{"compound": "SrCaRh2Si2", "space_group": "P4mm", "method": "DFT-r2SCAN", "Ca quadrupolar coupling constant C_Q (absolute value) [MHz]": 0.994, "highest zero-field quadrupole resonance frequency of the Ca nuclei [MHz]": 0.213, "rhodium electric field gradient (V_zz) [×10²¹ V/m²]": -0.47, "electric field gradient asymmetry η at the rhodium nucleus": 0.38}
{"compound": "hexagonal indium chromium selenide (InCr₃Se₃)", "space_group": "P6₃/m", "method": "DFT-r2SCAN", "Cr quadrupolar coupling constant C_Q (absolute value) [MHz]": 9.38, "highest zero-field quadrupole resonance frequency of the Cr nuclei [MHz]": 5.16, "selenium electric field gradient (V_zz) [×10²¹ V/m²]": -5.15, "electric field gradient asymmetry η at the selenium nucleus": 0.24}
{"compound": "monoclinic SrHfGeO₅", "space_group": "C2/c", "method": "DFT-r2SCAN", "Hf quadrupolar coupling constant C_Q (absolute value) [MHz]": 3191, "highest zero-field quadrupole resonance frequency of the Hf nuclei [MHz]": 679, "germanium electric field gradient (V_zz) [×10²¹ V/m²]": 2.03, "electric field gradient asymmetry η at the germanium nucleus": 0.81, "Ge quadrupolar coupling constant C_Q (absolute value) [MHz]": 9.61, "highest zero-field quadrupole resonance frequency of the Ge nuclei [MHz]": 1.51}
{"compound": "LaCrSb3", "space_group": "Pbcm", "method": "r²SCAN+rVV10", "Cr quadrupolar coupling constant C_Q (absolute value) [MHz]": 1.75, "highest zero-field quadrupole resonance frequency of the Cr nuclei [MHz]": 0.914}
{"compound": "hexagonal Zr-Cu compound ZrCu₂", "space_group": "P6/mmm", "method": "DFT-r2SCAN", "Cu quadrupolar coupling constant C_Q (absolute value) [MHz]": 31.1, "highest zero-field quadrupole resonance frequency of the Cu nuclei [MHz]": 15.6}
{"compound": "tetragonal titanium nickel germanide (Ti₅Ni₂Ge)", "space_group": "I4/mcm", "method": "DFT-r2SCAN", "Ge quadrupolar coupling constant C_Q (absolute value) [MHz]": 33.5, "highest zero-field quadrupole resonance frequency of the Ge nuclei [MHz]": 5.59}
{"compound": "orthorhombic ThH₂Se", "space_group": "Pmmn", "method": "DFT-r2SCAN", "H quadrupolar coupling constant C_Q (absolute value) [MHz]": 0.036, "highest zero-field quadrupole resonance frequency of the H nuclei [MHz]": 0.028, "selenium electric field gradient (V_zz) [×10²¹ V/m²]": 4.01, "electric field gradient asymmetry η at the selenium nucleus": 0.04}
{"compound": "Na3Bi2VSe6", "space_group": "C2/m", "method": "r²SCAN+rVV10", "V quadrupolar coupling constant C_Q (absolute value) [MHz]": 9.02, "highest zero-field quadrupole resonance frequency of the V nuclei [MHz]": 1.93}